| compound | space group | case | functional | remark | result |
|---|---|---|---|---|---|
| monoclinic Hf<sub>2</sub>TeS<sub>6</sub> | C2/m, no. 12 | - | r2SCAN + SOC | The undoped crystal's own electrons and holes change the coefficient by 10 μV/K or more up to 10¹⁸ per cm³ at 900 K, and the second set's often at heavier doping and lower temperature too. Those values hang on the gap, and on giving electrons and holes the same relaxation time. r2SCAN usually makes a gap too narrow. HSE06 gives these bands a gap of 1.75 eV | intrinsic Seebeck coefficient along the direction of highest electrical conductivity at 900 K -515 μV K⁻¹; Seebeck coeff. (intrinsic, 2nd most conductive direction, 900 K) 26 μV K⁻¹; intrinsic thermopower along the third most conductive direction at 900 K 404 μV K⁻¹ |
| monoclinic NpMnLi<sub>2</sub>Cl<sub>8</sub> | P2/m, no. 10 | - | r2SCAN+U+rVV10 | - | theoretical minimum vertical gap between the valence and conduction bands 1.49 eV; theoretical band gap with SOC 1.50 eV |
| B1 calcium sulfide | - | Mn at the Ca position | r2SCAN with HSE06 band edges | - | E<sub>ZPL</sub> (electron capture, initial charge +1) 2.82 eV |
| Ca2MgNi16 | R3m | - | DFT (r2SCAN) | - | EFG V<sub>zz</sub> (Mg) 1.15 ×10²¹ V/m²; asymmetry parameter η of the Mg EFG tensor 0.00; Mg NQCC (absolute value) 5.55 MHz; highest nuclear quadrupole resonance frequency of magnesium 1.67 MHz |